Computed values

Crystal & Symmetry & Theory & Result \\
\hline
ordered Ge0.5Si2.5C & Pmm2 & DFT (LDA) & unit cell volume (8 atoms) 116.5 Å³ \\
AuSbS2 & C2/c & r2SCAN+rVV10 & unit cell volume (32 atoms) 801.0 Å³ \\